Calculations on orthorhombic Pd5PtIn2 in #55 with r2SCAN yield a number of 5p electrons per indium atom in filled states of 1.9 and a mean energy of the filled indium 5p states measured from the Fermi level of -3.79 eV.
With r2SCAN+U+rVV10, we obtain for cubic Fr2MoBr6 in #225 a number of 4d electrons per molybdenum atom in filled states of 4.5, a VBM-referenced center of mass of the occupied Mo 4d partial DOS of -2.91 eV, a number of 4p electrons per bromine atom in filled states of 5.4 and a VBM-referenced center of mass of the occupied Br 4p partial DOS of -1.49 eV.
Calculations on RbBaVF6 in P3m1 with r2SCAN+U yield a number of 2p electrons per fluorine atom in filled states of 5.7 and a VBM-referenced center of mass of the occupied F 2p partial DOS of -4.49 eV.
With r2SCAN, we obtain for orthorhombic FeCoGe4 in #65 a number of 4p electrons per germanium atom in filled states of 2.5 and a mean energy of the filled germanium 4p states measured from the Fermi level of -3.38 eV.
With r2SCAN+rVV10, we obtain for C24H18N6 in P-1 a number of 2p electrons per carbon atom in filled states of 2.7, a VBM-referenced center of mass of the occupied C 2p partial DOS of -5.45 eV, a number of 1s electrons per hydrogen atom in filled states of 0.6, a VBM-referenced center of mass of the occupied H 1s partial DOS of -6.23 eV, a number of 2p electrons per nitrogen atom in filled states of 3.5 and a VBM-referenced center of mass of the occupied N 2p partial DOS of -4.86 eV.
With r2SCAN, we obtain for rhombohedral YMg2CuAu4 in #166 a number of 4d electrons per yttrium atom in filled states of 2.2, a mean energy of the filled yttrium 4d states measured from the Fermi level of -2.61 eV, a number of 3d electrons per copper atom in filled states of 9.8, a mean energy of the filled copper 3d states measured from the Fermi level of -2.54 eV, a number of 5d electrons per gold atom in filled states of 9.7 and a mean energy of the filled gold 5d states measured from the Fermi level of -5.03 eV.
Calculations on Co2RhIr in P4mm with r2SCAN yield a number of 3d electrons per cobalt atom in filled states of 7.7, a mean energy of the filled cobalt 3d states measured from the Fermi level of -3.03 eV, a number of 4d electrons per rhodium atom in filled states of 8.2, a mean energy of the filled rhodium 4d states measured from the Fermi level of -3.17 eV, a number of 5d electrons per iridium atom in filled states of 7.9 and a mean energy of the filled iridium 5d states measured from the Fermi level of -3.61 eV.
Calculations on orthorhombic La5RuSn2 in #55 with r2SCAN yield a number of 5s electrons per tin atom in filled states of 1.4, a mean energy of the filled tin 5s states measured from the Fermi level of -6.93 eV, a number of 5p electrons per tin atom in filled states of 3.0 and a mean energy of the filled tin 5p states measured from the Fermi level of -1.54 eV.
With r2SCAN, we obtain for orthorhombic BaCaPtSi3 in #69 a number of 5p electrons per barium atom in filled states of 6.0, a mean energy of the filled barium 5p states measured from the Fermi level of -13.13 eV, a number of 5d electrons per platinum atom in filled states of 9.2, a mean energy of the filled platinum 5d states measured from the Fermi level of -3.47 eV, a number of 3p electrons per silicon atom in filled states of 3.3 and a mean energy of the filled silicon 3p states measured from the Fermi level of -2.83 eV.
With r2SCAN+rVV10, we obtain for monoclinic CrO3 in #14 a number of 3d electrons per chromium atom in filled states of 3.9, a VBM-referenced center of mass of the occupied Cr 3d partial DOS of -3.42 eV, a number of 2p electrons per oxygen atom in filled states of 4.5 and a VBM-referenced center of mass of the occupied O 2p partial DOS of -2.07 eV.
Calculations on monoclinic Ba4Bi6Se13 in #11 with r2SCAN+rVV10 yield a number of 5p electrons per barium atom in filled states of 6.0, a VBM-referenced center of mass of the occupied Ba 5p partial DOS of -12.57 eV, a number of 6s electrons per bismuth atom in filled states of 2.0, a VBM-referenced center of mass of the occupied Bi 6s partial DOS of -10.34 eV, a number of 6p electrons per bismuth atom in filled states of 2.3 and a number of 4p electrons per selenium atom in filled states of 4.8.
Calculations on rhombohedral double perovskite La2NiMnO6 with r2SCAN+U yield a number of 5d electrons per lanthanum atom in filled states of 1.1, a VBM-referenced center of mass of the occupied La 5d partial DOS of -3.10 eV, a number of 4f electrons per lanthanum atom in filled states of 0.2, a VBM-referenced center of mass of the occupied La 4f partial DOS of -2.20 eV, a number of 3d electrons per nickel atom in filled states of 8.1 and a VBM-referenced center of mass of the occupied Ni 3d partial DOS of -2.93 eV.
Calculations on triclinic VN3S2Cl2 in #2 with r2SCAN+rVV10 yield a number of 3p electrons per chlorine atom in filled states of 5.4 and a VBM-referenced center of mass of the occupied Cl 3p partial DOS of -2.75 eV.
With r2SCAN+U, we obtain for cubic Ba2ScPuO6 in #225 a number of 5f electrons per plutonium atom in filled states of 4.7, a VBM-referenced center of mass of the occupied Pu 5f partial DOS of -1.70 eV, a number of 2p electrons per oxygen atom in filled states of 4.9 and a VBM-referenced center of mass of the occupied O 2p partial DOS of -2.17 eV.
Calculations on cubic Ra2GdTaO6 in #225 with r2SCAN yield a number of 2p electrons per oxygen atom in filled states of 5.1 and a VBM-referenced center of mass of the occupied O 2p partial DOS of -1.69 eV.
Calculations on francisite-type YCu3O2(SeO3)2Cl with r2SCAN+U yield a number of 3p electrons per chlorine atom in filled states of 5.7, a VBM-referenced center of mass of the occupied Cl 3p partial DOS of -1.03 eV, a number of 2p electrons per oxygen atom in filled states of 4.9 and a VBM-referenced center of mass of the occupied O 2p partial DOS of -3.72 eV.